DFT results

monoclinic Li₄Ca₃Si₂N₆ (C2/c) by r²SCAN -> total magnetic moment 0.00 μB/formula unit
tetragonal RuNi₂Pt₂Pd (I4̄m2) by HSE (remark: another spin order may be lower) -> total spin moment per formula unit 4.27 μB
monoclinic YBi₂SbTe₆ (P2₁/m) by r2SCAN+rVV10 -> net moment 0.00 μB per formula unit
tetragonal DyCo₂Si₂ (I4/mmm) by r²SCAN (remark: 4f moments left out) -> total magnetic moment 0.00 μB per formula unit
rocksalt lithium chloride by r2SCAN+rVV10 -> magnetic moment per formula unit 0.00 μB
ErCuAs2 (P4/nmm) by GGA-PBE (remark: not the ground state) -> magnetic moment 2.63 μB/formula unit
hexagonal NdNiIn (P6̄2m) by r²SCAN (remark: 4f moments left out) -> magnetic moment per formula unit 0.00 μB
CaY (P3m1) by r²SCAN -> net moment per formula unit 0.00 μB
orthorhombic ZnBeTe₂ (Pmn2₁) by r²SCAN -> total magnetic moment 0.00 μB/formula unit
monoclinic Sc₃VFe₅ (C2/c) by r²SCAN -> net moment per formula unit 5.99 μB
Fe4Co5Pd (Cmmm) by GGA-PBEsol (remark: another spin order may be lower) -> net magnetic moment 19.42 μB per formula unit
rhombohedral Ir₂SbAsS₂ (R3) by r2SCAN+rVV10 -> net magnetic moment 0.00 μB per formula unit